{"compound": "colquiriite lithium calcium aluminium fluoride", "method": "r²SCAN", "field gradient's asymmetry (Al)": 0.00, "quadrupole coupling size (Al) [MHz]": 0.342, "highest NQR line (Al) [MHz]": 0.103, "field gradient Vzz (F) [×10²¹ V/m²]": 6.04, "field gradient's asymmetry (F)": 0.45}
{"compound": "In2Ta3Cl9", "space_group": "C2/m, #12", "system": "V_Ta, Wyckoff 8j, x = 0.13, y = 0.4, z = 0.14", "method": "r²SCAN+rVV10 with HSE06 band edges", "remark": "further charges may be stable", "emission width at 300 K (electron capture at charge -1) [eV]": 0.34}
{"compound": "β-Ga2O3(100) covered by NbZn3", "method": "r²SCAN", "interface energy [J/m²]": 1.49}
{"compound": "CaPd4Pt2", "space_group": "I4/mmm, #139", "method": "r²SCAN", "resistivity times mean free path along worst axis [×10⁻¹⁶ Ω m²]": 10.4}
{"compound": "Ag3BiTe4", "space_group": "I-42m, #121", "method": "GGA-PBEsol", "lowest optical phonon at the zone centre (negative if imaginary) [cm⁻¹]": 30.37}
{"compound": "Li4NpO5", "space_group": "I4/m, #87", "system": "(001) surface plane, top layer Li4NpO5, then Li4NpO5, from the bulk band edges", "method": "HSE", "surface electron affinity [eV]": 1.8}
{"compound": "Sr3H5F", "space_group": "Cmcm, #63", "method": "r²SCAN", "hole mass (along a) [m_e]": 0.42, "hole mass (along c) [m_e]": 0.49}
{"compound": "PbInCrF6", "space_group": "P-31c, #163", "method": "r²SCAN+U", "magnetic moment [μB/atom]": 0.3}